Simulation summary

With r2SCAN+rVV10, we obtain for melt-quenched amorphous Se-Te-Sb (34 at.% Te and 16 at.% Sb, balance Se) (remark: a learned potential made the glass; this method failed its lab check; its conductivities tend to be low) an Allen–Feldman thermal conductivity κ_AF at T = 100 K of 0.134 W/(m·K), an Allen–Feldman thermal conductivity κ_AF at T = 150 K of 0.140 W/(m·K), an Allen–Feldman thermal conductivity κ_AF at T = 200 K of 0.142 W/(m·K), an Allen–Feldman thermal conductivity κ_AF at T = 250 K of 0.143 W/(m·K), an Allen–Feldman thermal conductivity κ_AF at T = 400 K of 0.145 W/(m·K) and an Allen–Feldman thermal conductivity κ_AF at T = 500 K of 0.145 W/(m·K).
Calculations on melt-quenched amorphous Zr-Hf-Si-O (cation ratio Zr:Hf:Si = 42:32:26) with r2SCAN+rVV10 (remark: a learned potential made the glass; this method failed its lab check; its conductivities tend to be low) yield an Allen–Feldman thermal conductivity κ_AF at T = 100 K of 0.383 W/(m·K), an Allen–Feldman thermal conductivity κ_AF at T = 150 K of 0.534 W/(m·K), an Allen–Feldman thermal conductivity κ_AF at T = 200 K of 0.644 W/(m·K), an Allen–Feldman thermal conductivity κ_AF at T = 250 K of 0.723 W/(m·K), an Allen–Feldman thermal conductivity κ_AF at T = 400 K of 0.856 W/(m·K) and an Allen–Feldman thermal conductivity κ_AF at T = 500 K of 0.899 W/(m·K).
With r2SCAN+rVV10, we obtain for melt-quenched amorphous SiB₄.₃₇₅C₇.₁₂₅ (mass density 2.946 g cm⁻³) (remark: a learned potential made the glass; the glass is under strong stress; this method failed its lab check; its conductivities tend to be low) an Allen–Feldman thermal conductivity κ_AF at T = 100 K of 0.465 W/(m·K), an Allen–Feldman thermal conductivity κ_AF at T = 150 K of 0.848 W/(m·K), an Allen–Feldman thermal conductivity κ_AF at T = 200 K of 1.21 W/(m·K), an Allen–Feldman thermal conductivity κ_AF at T = 250 K of 1.51 W/(m·K), an Allen–Feldman thermal conductivity κ_AF at T = 400 K of 2.10 W/(m·K) and an Allen–Feldman thermal conductivity κ_AF at T = 500 K of 2.31 W/(m·K).
Calculations on amorphous Zn41Sn32Ga27 oxide with r2SCAN+rVV10 (remark: a learned potential made the glass; this method failed its lab check; its conductivities tend to be low) yield an Allen–Feldman thermal conductivity κ_AF at T = 600 K of 0.888 W/(m·K).